Simulation summary

Crystal  Space group  Case  Functional  γ [mJ/(mol K²)]
Pd2Ti  I4/mmm, no. 139  uniaxial [001] strain of -3%  PBEsol+DMFT  5.424
Ga2Ti2Y (100) surface  I4/mmm, no. 139  4.0 Å thin film  PBEsol+DMFT  40.365
Al2VTi  P4/mmm, no. 123  -  PBEsol+DMFT  9.512
AlNi2P  P21/c, no. 14  -  PBEsol+DMFT  3.184
RuPt5  Cmmm, no. 65  -  PBEsol+DMFT  27.438
Ti2Ba3S6  I4/mmm, no. 139  -  PBEsol+DMFT  25.06
Ti2SnN  R3m  -  PBEsol+DMFT  6.788
Ti2Co4GaAl  P4/mmm  -  PBEsol+DMFT  32.160
Cu2YO4  I41/a, no. 88  +3% biaxial strain in (001), no Poisson relaxation  PBEsol+DMFT  16.849
La2Ni2GeP  P-6m2  -  PBEsol+DMFT  9.558
CuPt2Co3  C2/m, no. 12  biaxially strained by -2.25% in the (001) plane  PBEsol+DMFT  101.04
RuSi  Pnma, no. 62  -  PBEsol+DMFT  3.790